Calculated properties

We ran DFT-PBEsol on Ga₄CO₄ (Cmc2₁, No. 36) and found that its cell volume V (36 atoms) is 490.8 Å³.